We ran PBEsol+DMFT at 600 K with J = 0.2 eV and a fixed double counting on Nb₃Fe₃C in Fd3̄m (j: 0.2, double counting: fixed, bands: pbesol, kelvin: 600) and found that its DMFT magnetic-ion character of the band-edge states (lesser of the two edge values, 0 if there is no gap or a broad band defines it) is 0.00 %.